Simulation summary

| formula | space group | case | theory | remark | result |
|---|---|---|---|---|---|
| triclinic C30H30N2O16Y2 | P-1 | - | r2SCAN+rVV10 shifted to the HSE06 gap | - | direct absorption edge (α = 1 μm⁻¹) 4.39 eV; calculated absorption onset relative to the band gap 0.00 eV; direct absorption edge (α = 10 μm⁻¹) 4.73 eV; direct-transition absorption coefficient α(589 nm) 0.00 per μm; ideal solar cell efficiency for a 0.5 μm thick absorber with direct absorption only 0.0 % |
| rhombohedral BaZr4P6O24 | R-3 | Tm-for-Ba substitution, in the growth environment that most promotes this defect | r2SCAN with HSE06 band edges | - | defect formation energy E^f for a mid-gap Fermi level 1.63 eV |
| cubic AmNaFr2I6 | Fm-3m | - | HSE06 | - | calculated VBM–CBM gap 1.70 eV |
| ZrRh4Zn2Sn | P4/mmm | - | r2SCAN | - | DOS at the Fermi level (SOC included) 0.19 per eV per atom |
| cubic RuNiMgSc | F-43m | - | r2SCAN | - | mean atoms-in-molecules (AIM) charge on Sc 1.48 e; mean atoms-in-molecules (AIM) charge on Mg 1.56 e; mean atoms-in-molecules (AIM) charge on Ni -1.18 e; mean atoms-in-molecules (AIM) charge on Ru -1.86 e |
| triclinic K4TeO4 | P-1 | - | AMSET (on r2SCAN's bands) | - | μn (photodiode) 1.1 cm²/(V s); hole mobility in the photodiode 0.5 cm²/(V s) |
| BiIn3S4 | Cc | S on In's site, site 4a at 0.03 0.39 0.78, in the growth that favours it most | r2SCAN+rVV10 with HSE06 band edges | further charges may be stable | formation energy in the +3 charge state with the Fermi level at the valence band maximum 0.53 eV; formation energy in the +2 charge state with the Fermi level at the valence band maximum 1.16 eV; formation energy in the +1 charge state with the Fermi level at the valence band maximum 1.34 eV |
| orthorhombic Bi2PbTeO8 | Cmmm | - | r2SCAN | - | volume per atom 14.8 Å3/atom |
| tetragonal Ca4Te3S | P4/mmm | - | r2SCAN+rVV10 | - | theoretical density 4.00 g/cc; energy relative to competing phases 61 meV per atom; cohesive energy per atom 4.44 eV/atom |
| tetragonal Ga3Co2 | P-4c2 | - | r2SCAN | - | largest atomic magnetic moment 0.77 μ_B; μ_0M_s 0.00 T; magnitude of the spin polarization at the Fermi level 12 % |
| monoclinic NbSr2N3 | C2/c | mobile holes (h⁺) | HSE06+SOC | - | Seebeck coefficient S at T = 900 K and doping concentration 1e+18 cm⁻³ 786 μV K⁻¹; Seebeck coefficient S at T = 900 K and doping concentration 1e+19 cm⁻³ 588 μV K⁻¹; Seebeck coefficient S at T = 900 K and doping concentration 1e+20 cm⁻³ 390 μV K⁻¹; Seebeck coefficient S at T = 900 K and doping concentration 1e+21 cm⁻³ 196 μV K⁻¹ |
| trigonal Ti6O (0001) on face-centered cubic Pt (111) | - | - | r2SCAN+rVV10 | - | work of separation 6.45 J/m^2; shortest interfacial contact distance 2.38 Å; contact potential difference -1.08 eV |
| TiCu3 | Pm-3m | - | HSE06 | doubtful | frequency of the lowest Γ-point optical mode (negative values denote imaginary frequencies) 115.3 cm^-1 |
| Cu2SiSeS2 | Imm2 | Mg on Cu's site | HSE06 | - | (+/0) defect level above the top of the valence band 1.22 eV; (+/0) defect level below the bottom of the conduction band 0.04 eV |
| La2BiTe | R-3m | - | r2SCAN+rVV10 | - | bare Drude plasma energy 3.77 eV; minimum Drude plasma frequency over polarization directions 3.68 eV; lowest plasmon frequency 1.16 eV; width of the transparency window above the plasmon 0.19 eV; solar absorptance of an opaque sample 62 %; fraction of daylight transmitted by a 10-nm-thick film 48 % |
| tetragonal SmVO4 (samarium vanadate) | I4_1/amd | at a temperature of 300 K | r2SCAN | - | heat-carrier mean free path (median) 44 nm; κ-weighted median phonon speed 3.4 km/s; κ-weighted median phonon relaxation time 12 ps |